DFT results

We ran r2SCAN0 on orthorhombic PbCl2 and found that its calculated least direct gap is 6.01 eV. In the lab, it shows a band gap of 4.86 eV (orthorhombic, 5 K, from n=1 and n=2 excitons, assumed hydrogenic, exciton series). We ran r2SCAN+rVV10 on orthorhombic Na2S5(110) covered by cubic ScPdSb(110) and found that its work of separation is 1.55 J/m², its shortest distance across is 2.44 Å and its interface dipole is 0.678 eV. When orthorhombic Ag1 Ba1 La1 S2 Te1 (#63) is calculated with r2SCAN+rVV10 shifted to the HSE06 gap, the refractive index at long wavelengths is 2.47, the electronic permittivity is 6.11, the refractive index at 589 nm is 2.68, the birefringence at long wavelengths is 0.059, the birefringence at 589 nm is 0.098 and the onset of direct absorption at 1 per μm is 2.78 eV. When tetragonal Al1 F4 H1 Rb2 (#123) is calculated with DFT-r2SCAN, the mean electron effective mass is 1.20 electron masses. When TiPtCu2 (P21/m) is calculated with DFT-r2SCAN, the elastic constant (C44) is 46.7 GPa, the elastic constant (C55) is 55.2 GPa, the elastic constant (C66) is 52.9 GPa, the elastic constant (C15) is -1.6 GPa, the elastic constant (C25) is 14.8 GPa and the elastic constant (C35) is 3.5 GPa. We ran DFT-PBEsol on rhombohedral Gd1 Ge2 In4 Ni1 (#166) and found that its net magnetic moment is 0.9 μB per atom. When Mn3NiP4 (Pm) is calculated with DFT-r2SCAN, the elastic constant (C44) is 107 GPa, the elastic constant (C55) is 131 GPa, the elastic constant (C66) is 130 GPa, the elastic constant (C15) is 9.2 GPa, the elastic constant (C25) is 0.5 GPa and the elastic constant (C35) is 3.3 GPa. We ran DFT-r2SCAN on La3Ni2Cu2Ge2Si2 (Immm) and found that its unscreened plasma energy of free electrons is 3.28 eV, its least unscreened plasma energy over polarisations is 2.96 eV, its lowest plasmon is 14.36 eV, its sunlight absorbed by an opaque piece is 48 %, its daylight through a 10 nm film is 34 % and its width of hyperbolic range is 0.00 eV. When tetragonal Ba1 Sr1 Te4 (#125) is calculated with r2SCAN+rVV10 shifted to the HSE06 gap, the refractive index at 589 nm (across c) is 3.99 and the refractive index at 589 nm (along c) is 2.73. When Au4GaSn (C2/m) is calculated with DFT-r2SCAN, the field gradient Vzz (Ga) is 6.31 ×10²¹ V/m², the field gradient's asymmetry (Ga) is 0.40, the quadrupole coupling size (Ga) is 26.1 MHz, the highest NQR line (Ga) is 13.4 MHz, the field gradient Vzz (Sn) is 15.9 ×10²¹ V/m² and the field gradient's asymmetry (Sn) is 0.70. When trigonal Ag1 I1 O6 Sr1 (#149) is calculated with r2SCAN shifted to the HSE06 gap, the calculated onset above band gap is 0.31 eV, the onset of direct absorption at 10 per μm is 2.48 eV, the direct absorption at 589 nm is 0.77 per μm and the efficiency of an ideal solar cell 0.5 μm thick by direct absorption is 18.2 %. We ran r2SCAN+rVV10 on rhombohedral Br6 Ge1 K2 Zn1 (#146) and found that its quadrupole coupling size (Ge) is 16.8 MHz and its highest NQR line (Ge) is 2.80 MHz. We ran r2SCAN+rVV10 on orthorhombic Bi1 C1 Ti2 (#59) and found that its reflectance (450 nm) is 48 %, its reflectance (550 nm) is 48 %, its reflectance (633 nm) is 46 % and its reflectance (650 nm) is 47 %. When tetragonal B4 Os4 Pr1 (#86) is calculated with DFT-r2SCAN, the field gradient Vzz (B) is 1.45 ×10²¹ V/m², the quadrupole coupling size (B) is 1.43 MHz and the highest NQR line (B) is 0.732 MHz. When monoclinic Cr1 Pd1 Te4 (#12) is calculated with r2SCAN+rVV10, the calculated band gap with spin-orbit coupling is 0.00 eV. When the orthorhombic Ni1 Ti2 Zr1(132) surface (#63) (spin polarisation off) is calculated with DFT-r2SCAN, the surface energy is 2.2 J/m². When Sr2NiZn2P3 (P63/mmc) is calculated with DFT-r2SCAN, the elastic constant (C11) is 152 GPa, the elastic constant (C12) is 45.3 GPa, the elastic constant (C13) is 38.8 GPa, the elastic constant (C33) is 130 GPa and the elastic constant (C44) is 39.8 GPa. When monoclinic Ca1 F5 Mn1 (#14) is calculated with r2SCAN+U, the net magnetic moment is 0.0 μB per atom. When trigonal Ir1 K1 S2 (#164) is calculated with DFT-HSE06, the calculated smallest direct gap is 2.551 eV, the shear modulus (Hill average) is 44.21 GPa, the Young's modulus (Hill average) is 111.8 GPa, the elastic constant C11 is 174.8 GPa, the elastic constant C12 is 57.57 GPa and the elastic constant C13 is 37.60 GPa. When triclinic Ba3 Nb2 O9 (#1) is calculated with DFT-r2SCAN, the volume is 16 Å³ per atom. When the tetragonal Au2 Ba1 Ga1 Ge1(100) surface (#129) (film thickness 6.9 Å) is calculated with DFT-PBEsol, the surface energy is 0.8 J/m². When hexagonal O3 Pd1 Sr1 (#182) is calculated with r2SCAN+D3(BJ), the volume is 15 Å³ per atom. We ran DFT-r2SCAN on hexagonal In3 Mg3 Pt1 Rh2 (#189) and found that its shear modulus is 41.2 GPa, its Young's modulus is 109 GPa, its Poisson ratio is 0.33, its density is 8.54 g/cm³, its hydrostatic bulk modulus is 102 GPa and its universal anisotropy index is 0.30. We ran r2SCAN+rVV10 on Y3BiSe2 (P-3m1) and found that its states at Fermi level with spin-orbit coupling is 0.38 per eV per atom. We ran DFT-r2SCAN on orthorhombic Ag2 P1 Se4 (#63) and found that its elastic constant (C11) is 46.7 GPa, its elastic constant (C12) is 20.9 GPa, its elastic constant (C13) is 26.2 GPa, its elastic constant (C22) is 52.3 GPa, its elastic constant (C23) is 31.5 GPa and its elastic constant (C33) is 56.5 GPa. When Cu3(TeO3)Cl3 (P-1) is calculated with r2SCAN+U, the electrons per atom (filled shells, Te 5p) is 1.9, the band centre from the valence band top (filled shells, Te 5p) is -5.34 eV, the electrons per atom (filled shells, Cl 3p) is 5.6 and the band centre from the valence band top (filled shells, Cl 3p) is -2.94 eV. When monoclinic S4 Sn3 (#12) is calculated with AFQMC on cohesion (against r2SCAN+rVV10), the correction by AFQMC to the cohesive energy is -0.04 eV per atom. We ran r2SCAN with HSE06 band edges on N at the O position in α-AgGaO2 (#166) (remark: further charges may be stable) and found that its unpaired electrons (charge 0) is 1 and its unpaired electrons (charge -1) is 0.00. When alpha-B6O is calculated with DFT-r2SCAN, the highest polar longitudinal frequency is 1113 cm-1. When monoclinic Mo5 Ta2 W5 (#12) is calculated with DFT-r2SCAN, the energy above competing phases is 6 meV/atom, the cohesive energy is 7.09 eV/atom and the states at Fermi level is 0.41 per eV per atom. When rhombohedral Pb3 Te4 Zn1 (#160) is calculated with HSE12s, the calculated smallest direct gap is 1.494 eV. When Sn2PtS3Se3 (Cm) (-1% biaxial strain in the (001) plane) is calculated with DD-r2SCANH, the calculated smallest direct gap is 1.930 eV.